{"compound": "Pb", "space_group": "P63/mmc", "method": "r2SCAN, harmonic", "ω_upper/ω_lower of the lowest phonon gap (r2SCAN, 1 if none)": 1, "E_ZPE (r2SCAN) [meV per atom]": 7.8, "phonon entropy at 298 K calculated with r2SCAN [J/(mol K)]": 66.2, "experiment": "Pb (fcc, Fm-3m): standard entropy = 64.8 J/(mol K) (298 K)"}
{"compound": "cubic intermetallic Nd4MgIr", "space_group": "F-43m, cubic", "method": "r2SCAN", "remark": "4f levels left out", "energy above the convex hull [meV per atom]": 0.0, "DOS at E_F [per eV per atom]": 0.73, "band-structure Sommerfeld coefficient γ_band [mJ/(mol K²)]": 10.32, "density ρ [g/cm³]": 7.42, "spin-orbit-corrected formation energy per atom [eV/atom]": -0.411}
{"compound": "monoclinic intermetallic NiCu5", "space_group": "P2/m, monoclinic", "method": "PBEsol+DMFT", "electronic heat capacity coefficient [mJ/(mol K²)]": 7.692}
{"compound": "amorphous Te58S22Ge20", "method": "r2SCAN+rVV10", "remark": "a learned potential made the glass", "vibrational entropy at 300 K [k_B per atom]": 5.22, "E_ZPE [meV per atom]": 26.1}
{"compound": "monoclinic intermetallic CoNi3Zn", "space_group": "P21/m, monoclinic", "method": "r2SCAN", "energy above the convex hull [meV per atom]": 74, "cohesive energy of the solid [eV/atom]": 4.07, "DOS at E_F [per eV per atom]": 0.91, "band-structure Sommerfeld coefficient γ_band [mJ/(mol K²)]": 10.70, "density ρ [g/cm³]": 9.07}
{"compound": "rhombohedral thallium praseodymium sulfide Tl3PrS3", "space_group": "R-3, rhombohedral", "method": "r2SCAN+rVV10, harmonic, at constant volume", "molar heat capacity at constant volume at 298 K (harmonic, r²SCAN) [J/(mol K)]": 168.0}
{"compound": "monoclinic copper zinc selenide CuZnSe2", "space_group": "Cm, monoclinic", "method": "r2SCAN", "energy above the convex hull [meV per atom]": 48, "cohesive energy of the solid [eV/atom]": 3.08, "DOS at E_F [per eV per atom]": 0.52, "band-structure Sommerfeld coefficient γ_band [mJ/(mol K²)]": 4.92, "density ρ [g/cm³]": 5.56}
{"compound": "orthorhombic iron aluminum silicide Fe6AlSi5", "space_group": "Immm, orthorhombic", "method": "r2SCAN", "energy above the convex hull [meV per atom]": 0.0, "cohesive energy of the solid [eV/atom]": 4.88, "DOS at E_F [per eV per atom]": 0.13, "band-structure Sommerfeld coefficient γ_band [mJ/(mol K²)]": 3.7, "density ρ [g/cm³]": 6.77}
{"compound": "TaRhPt", "space_group": "P63/mmc", "system": "on the lattice of TaRhCo", "method": "PBEsol+DMFT", "electronic heat capacity coefficient [mJ/(mol K²)]": 3.513}
{"compound": "tetragonal silver cobalt palladium arsenide AgCoPd2As2", "space_group": "P-4m2, tetragonal", "system": "on the lattice of RhCoPd2As2", "method": "PBEsol+DMFT", "electronic heat capacity coefficient [mJ/(mol K²)]": 17.772}
{"compound": "monoclinic ruthenium bismuth oxide RuBiO4", "space_group": "P21/c, monoclinic", "method": "PBEsol+DMFT", "electronic heat capacity coefficient [mJ/(mol K²)]": 23.934}
{"compound": "W57Cu43 glass", "method": "r2SCAN", "remark": "a learned potential made the glass; the alloy has partly unmixed; some cells are partly ordered", "electronic density of states at the Fermi energy [per eV per atom]": 0.58, "Sommerfeld constant from the bare density of states [×10⁻⁴ k_B/K per atom]": 1.7}
{"compound": "tetragonal strontium nickel indium antimonide Sr2Ni4InSb3", "space_group": "P-4m2, tetragonal", "method": "r2SCAN", "energy above the convex hull [meV per atom]": 37, "cohesive energy of the solid [eV/atom]": 3.77, "DOS at E_F [per eV per atom]": 0.57, "band-structure Sommerfeld coefficient γ_band [mJ/(mol K²)]": 13.5, "density ρ [g/cm³]": 7.22, "spin-orbit-corrected formation energy per atom [eV/atom]": -0.540}
{"compound": "orthorhombic germanium (Ge)", "space_group": "Cmcm, orthorhombic", "method": "PBEsol", "softest optical mode frequency at q = 0 (negative if unstable) [1/cm]": 32.78, "average linear thermal expansion coefficient at 300 K [10⁻⁶/K]": 5.106, "Grüneisen parameter at 300 K": 0.575, "molar heat capacity at constant pressure and 300 K [J/(mol K)]": 23.23, "entropy at 298.15 K [J/(mol K)]": 33.66, "experiment": "Ge (Fd-3m): Grüneisen parameter = 0.7 (single crystal, from expansion and compressibility), heat capacity = 23.5 J/(mol K) (293 K); Ge (diamond cubic, Fd-3m): linear thermal expansion coefficient = 5.75 10⁻⁶/K (298 K); Ge (diamond, Fd-3m): standard entropy = 31.08 J/(mol K) (298 K)"}
{"compound": "monoclinic HfZrTiNi3PdAs4", "space_group": "Pm, monoclinic", "method": "r2SCAN", "energy above the convex hull [meV per atom]": 33, "cohesive energy of the solid [eV/atom]": 5.01, "DOS at E_F [per eV per atom]": 0.19, "band-structure Sommerfeld coefficient γ_band [mJ/(mol K²)]": 4.8, "density ρ [g/cm³]": 8.48, "spin-orbit-corrected formation energy per atom [eV/atom]": -0.801}
{"compound": "tetragonal technetium silicide Tc5Si3", "space_group": "I4/mcm, tetragonal", "method": "r2SCAN", "energy above the convex hull [meV per atom]": 24, "cohesive energy of the solid [eV/atom]": 6.09, "DOS at E_F [per eV per atom]": 0.82, "band-structure Sommerfeld coefficient γ_band [mJ/(mol K²)]": 15.44, "density ρ [g/cm³]": 8.97, "experiment": "Tc5Si3 (phase not stated): density = 8.968 g/cm³ (X-ray)"}
{"compound": "tetragonal intermetallic EuMnBi2", "space_group": "I4/mmm, tetragonal", "method": "r2SCAN+rVV10", "energy above the convex hull [meV per atom]": 5, "cohesive energy of the solid [eV/atom]": 3.33, "DOS at E_F [per eV per atom]": 0.21, "band-structure Sommerfeld coefficient γ_band [mJ/(mol K²)]": 2.00, "density ρ [g/cm³]": 9.18, "spin-orbit-corrected formation energy per atom [eV/atom]": -0.577}
{"compound": "hexagonal intermetallic La6NiGa2", "space_group": "P-62m, hexagonal", "method": "r2SCAN", "energy above the convex hull [meV per atom]": 42, "cohesive energy of the solid [eV/atom]": 4.13, "DOS at E_F [per eV per atom]": 0.89, "band-structure Sommerfeld coefficient γ_band [mJ/(mol K²)]": 18.81, "density ρ [g/cm³]": 6.63}
{"compound": "cubic intermetallic Ca11Ga7", "space_group": "Fm-3m, cubic", "method": "r2SCAN", "energy above the convex hull [meV per atom]": 10, "cohesive energy of the solid [eV/atom]": 2.82, "DOS at E_F [per eV per atom]": 0.48, "band-structure Sommerfeld coefficient γ_band [mJ/(mol K²)]": 20.3, "density ρ [g/cm³]": 3.00}
{"compound": "Ni3In with 3 of 6 In atoms replaced by Bi", "method": "r2SCAN", "remark": "it fails the test of stability", "ΔV/V on formation from the elements [%]": -17.3, "energy of formation ΔE_f [eV/atom]": 0.0684, "energy above the convex hull of competing phases [eV/atom]": 0.12}
{"compound": "monoclinic silver iron bromide AgFeBr5", "space_group": "C2/c, monoclinic", "method": "r2SCAN+U+rVV10", "energy above the convex hull [meV per atom]": 85, "DOS at E_F [per eV per atom]": 0.17, "band-structure Sommerfeld coefficient γ_band [mJ/(mol K²)]": 2.80, "density ρ [g/cm³]": 4.29}
{"compound": "Zn3Mn9O16", "space_group": "P-4m2", "method": "r2SCAN+U", "phonon entropy S_ph(50 K) [J/(mol K)]": 22, "phonon entropy S_ph(100 K) [J/(mol K)]": 104, "phonon entropy S_ph(200 K) [J/(mol K)]": 314, "phonon entropy S_ph(298 K) [J/(mol K)]": 504, "phonon entropy S_ph(600 K) [J/(mol K)]": 924, "phonon entropy S_ph(1000 K) [J/(mol K)]": 1266}
{"compound": "tetragonal intermetallic Pt2CoAl3", "space_group": "P4/mmm, tetragonal", "method": "PBEsol+DMFT", "electronic heat capacity coefficient [mJ/(mol K²)]": 9.270}
{"compound": "trigonal tantalum niobium indium boride TaNbInB", "space_group": "P-3m1, trigonal", "method": "PBEsol+DMFT", "electronic heat capacity coefficient [mJ/(mol K²)]": 2.408}
{"compound": "monoclinic vanadium titanium niobium sulfide VTiNbS6", "space_group": "Cm, monoclinic", "system": "-0.75% uniaxial strain along [010]", "method": "PBEsol+DMFT", "electronic heat capacity coefficient [mJ/(mol K²)]": 23.202}
{"compound": "rhombohedral lanthanum thorium nitride LaThN2", "space_group": "R-3m, rhombohedral", "method": "r2SCAN", "energy above the convex hull [meV per atom]": 0.0, "cohesive energy of the solid [eV/atom]": 6.56, "DOS at E_F [per eV per atom]": 0.33, "band-structure Sommerfeld coefficient γ_band [mJ/(mol K²)]": 3.16, "density ρ [g/cm³]": 9.24, "spin-orbit-corrected formation energy per atom [eV/atom]": -1.698}
{"compound": "tetragonal Fe2WCSn", "space_group": "P4/mmm, tetragonal", "system": "on the lattice of Fe2CrCSn", "method": "PBEsol+DMFT", "electronic heat capacity coefficient [mJ/(mol K²)]": 106.80}
{"compound": "Ir6CoGa5", "space_group": "Immm", "system": "(001) surface, 6.4 Å film", "method": "PBEsol+DMFT", "electronic heat capacity coefficient [mJ/(mol K²)]": 31.24}
{"compound": "tetragonal ordered NiGa0.5Al0.5", "space_group": "P4/mmm, tetragonal", "method": "PBEsol+DMFT", "electronic heat capacity coefficient [mJ/(mol K²)]": 2.058}
{"compound": "LaHfIn6", "space_group": "P4/mmm", "method": "r2SCAN", "energy above the convex hull [meV per atom]": 41, "cohesive energy of the solid [eV/atom]": 3.46, "DOS at E_F [per eV per atom]": 0.39, "band-structure Sommerfeld coefficient γ_band [mJ/(mol K²)]": 7.36, "density ρ [g/cm³]": 8.52, "spin-orbit-corrected formation energy per atom [eV/atom]": -0.373}
{"compound": "Mg7TiH16", "space_group": "Fm-3m", "method": "r2SCAN", "energy above the convex hull [meV per atom]": 82, "cohesive energy of the solid [eV/atom]": 2.47, "DOS at E_F [per eV per atom]": 0.03, "band-structure Sommerfeld coefficient γ_band [mJ/(mol K²)]": 1.9, "density ρ [g/cm³]": 1.90}
{"compound": "corundum-type dititanium trioxide (Ti2O3)", "method": "PBEsol+DMFT", "electronic heat capacity coefficient [mJ/(mol K²)]": 7.250}